Computed values

formula  space group  functional  remark  result
thallium tantalum chloride (TlTaCl6)  P-31c, No. 163  PBE  -  volume of the conventional unit cell (Z = 2) 622.2 Å³
intermetallic ZrPd2Au  I4/mmm, No. 139  r2SCAN  -  volume of the conventional unit cell (Z = 2) 133.7 Å³; volume per atom 16.71 Å³
intermetallic VCr7  P4/mmm, No. 123  r2SCAN  -  volume of the conventional unit cell (8 atoms) 92.10 Å³; volume per atom 11.51 Å³
Y2Bi2Se3Te3  Cm  MACE-MPA-0+D3(BJ) (machine-learned potential)  -  volume of the conventional unit cell (20 atoms) 614.8 Å³; volume per atom 30.74 Å³
strontium lead niobium oxide (SrPbNb2O6)  Fm-3m, No. 225  r2SCAN+rVV10  -  volume of the conventional unit cell 526.6 Å³; number of atoms in the cell 40; volume per atom 13.16 Å³
DyBO3  Ama2  r2SCAN+rVV10  -  volume of the conventional unit cell (Z = 4) 232.0 Å³
Ge2SiH  P-3, No. 147  r2SCAN+rVV10  -  volume of the conventional unit cell 434.4 Å³; number of formula units Z 6; volume per atom 18.10 Å³
AlB3N2Sb2  R3m, No. 160  MACE-MPA-0 (machine-learned potential)  doubtful: it relaxed to a cell whose proportions differ from the given one's by over 8%  volume of the conventional unit cell (hexagonal axes) 314.0 Å³; number of atoms in the cell 24; volume per atom 13.08 Å³
barium calcium titanium oxide (BaCaTi2O6)  Fm-3m, No. 225  PBEsol  -  volume of the conventional unit cell 481.8 Å³; number of formula units Z 4
SnSi5C6  P3m1, No. 156  GFN1-xTB (tight binding)  -  volume of the conventional unit cell (12 atoms) 139.2 Å³
potassium chromium oxide (K2CrO4)  Cmcm, No. 63  PBEsol  -  volume of the conventional unit cell (28 atoms) 494.3 Å³; volume per atom 17.65 Å³
TaTi4S7Se3  P3m1  r2SCAN+D3(BJ)  -  volume of the conventional unit cell 297.8 Å³; number of atoms in the cell 15
intermetallic CaNiIn  C2/m, No. 12  r2SCAN  -  volume of the conventional unit cell (12 atoms) 262.4 Å³; volume per atom 21.87 Å³
intermetallic Cs2Au  P6_3/mmc, No. 194  r2SCAN+rVV10  -  volume of the conventional unit cell 381.6 Å³; number of formula units Z 2
TaTiMo  P3m1  EAM (force field)  -  volume of the conventional unit cell (3 atoms) 51.33 Å³
TiCrC2  R-3m  PET-OMat-S (machine-learned potential)  -  volume of the conventional unit cell (hexagonal axes) 111.5 Å³; number of atoms in the cell 12; volume per atom 9.292 Å³
ordered TiS0.5Se1.5  P-3m1, No. 164  rVV10  -  volume of the conventional unit cell 260.9 Å³; number of atoms in the cell 12
anatase-type ZrO2  -  rigid-ion Morse (force field)  -  volume of the conventional unit cell (12 atoms) 171.0 Å³
intermetallic CaMg2Ga4  I4/mmm, No. 139  r2SCAN  -  volume of the conventional unit cell 279.5 Å³; number of atoms in the cell 14
purple plague (AuAl2)  -  MS2  -  volume of the conventional unit cell 217.6 Å³; number of formula units Z 4
manganese tungsten chloride (MnWCl5)  P2, No. 3  r2SCAN+U  -  volume of the conventional unit cell 379.3 Å³; number of atoms in the cell 14; volume per atom 27.09 Å³
Mg8ZnGa2  C2/m  r2SCAN  -  volume of the conventional unit cell (Z = 2) 444.6 Å³
copper vanadium oxide (CuV2O5)  Pnma, No. 62  r2SCAN  -  volume of the conventional unit cell 371.8 Å³; number of formula units Z 4
lithium vanadium sulfide (LiV3S6)  P-1, No. 2  r2SCAN  -  volume of the conventional unit cell 179.4 Å³; number of formula units Z 1